DFT results

HfVSi₂O₇ [C2] (pressure: 4.5 GPa) was studied in HSE06 hybrid DFT, where its lowest zone-center optical phonon frequency (negative if imaginary) equals 137.7 cm-1.
the Hf-Co-In compound Hf₂CoIn [P4/mmm] (FM) was studied in HSE06 hybrid DFT (remark: doubtful: it includes the strain energy of another functional's geometry), where its formation energy per atom equals -0.3 eV per atom.
Within r2SCAN+rVV10, calcium aluminum selenide (CaAl₄Se₇) [Pmn2₁] is found to have an energy above the convex hull of 60 meV atom⁻¹, a cohesive energy per atom of 4.18 eV per atom and a mass density of 3.62 g/cm3.
Within MS0, a Sn-on-Sb substitution (Sn(Sb)) (site 1 of 4) in ordered Ga₀.₆₂₅Al₀.₃₇₅As₀.₅Sb₀.₅ [Cm] (on 1 of 8 sublattice sites) (remark: doubtful: the moment doesn't fit the electron count, so bands are partly filled on this k-mesh) is found to have a net magnetic moment of the simulation cell (spin only) of 0.556 μ_B and a max. atomic spin moment ms of 0.107 μ_B.